Sr2MnHfO6 in P4/mmm | r²SCAN+U | V_zz(Sr) 0.156 ×10²¹ V/m² | asymmetry parameter η of the Sr EFG tensor 0.00 | magnitude of the Sr quadrupole coupling constant 1.15 MHz | highest Sr NQR frequency 0.192 MHz | V_zz(Mn) -10.7 ×10²¹ V/m² | asymmetry parameter η of the Mn EFG tensor 0.00
Mg4Ga5Sn in P4/mmm, 119Sn Mössbauer parameters | r2SCAN | chemical isomer shift of tin relative to SnO2 or CaSnO3 2.79 mm/s | ΔE_Q(Sn) -0.16 mm/s | V_zz(Sn) 1.94 ×10²¹ V/m² | asymmetry parameter η of the Sn EFG tensor 0.00
Li2NbO3 in Immm | r2SCAN | total magnetic moment per atom 0.00 μB per atom
boron nitride (BN) in Fmm2, [001], [100] shear strain component = +2.25% | rVV10 | lowest ω_opt(Γ) (< 0 if imaginary) 748.7 cm⁻¹
CaIrCuGe2 in I-4m2 | r2SCAN (remark: metallic, and in good metals electrons carry most of the heat) | bulk/shear modulus ratio 2.81 | P-wave velocity V_P 4.32 km/s | transverse sound velocity 2.12 km/s | average acoustic velocity 2.38 km/s | Debye temperature 272 K | amorphous limit of the lattice thermal conductivity 0.70 W/m-K
CrPaAsO6 in P-31c | r²SCAN+U | Bader partial charge averaged over Cr sites 1.84 e | Bader partial charge averaged over Pa sites 2.93 e | Bader partial charge averaged over As sites 2.20 e | Bader partial charge averaged over O sites -1.16 e
Ca2Pd2In in C2/c | r2SCAN | Ca-projected mean phonon frequency 151 cm⁻¹ | Pd-projected mean phonon frequency 106 cm⁻¹ | In-projected mean phonon frequency 115 cm⁻¹
chalcopyrite zinc silicon diarsenide | r2SCAN | conduction-band effective mass 0.35 m0